At the DFT (PBEsol) level, SrPd$_2$Al$_2$ in I4/mmm (wavelength: 633, thickness: 10) shows a CIE b* of 21, a C* of 22, an integrated solar absorptance A$_{sol}$ of an optically flat surface of 25 %, a T$_{vis}$ (daylight, 10 nm thick film) of 46 %, a spectral bandwidth of optical hyperbolicity of 0.00 eV and a ΔR between polarizations at 633 nm of 5 points.
At the r2SCAN meta-GGA level, Rb$_2$Lu$_3$SbS$_4$ in R$\bar{3}$m shows a formation energy per atom of -1.90 eV atom⁻¹.
According to MACE-MPA-0+D3(BJ) (machine-learned potential), an isolated sheet of Cu$_2$WS$_2$Se$_2$ in Fmm2 (1L) has an energy of cleavage of 0.49 J/m2.
At the r2SCAN meta-GGA level, Ba$_8$PdTe$_5$O$_{24}$ in P2$_1$/m shows a mass density of 6.43 g/cm3, a decomposition energy (negative if stable) of 34 meV/atom and a cohesive energy of 4.70 eV atom⁻¹.